1. rhombohedral I3 Sm1 (space group R-3, No. 148): r²SCAN+rVV10 cell volume V (hexagonal axes, 24 atoms) 1060 Å³
2. Na4TeI2 (space group R-3m): r²SCAN+rVV10 unit cell volume (hexagonal axes) 762.1 Å³, number of formula units Z 3, volume per atom 36.29 Å³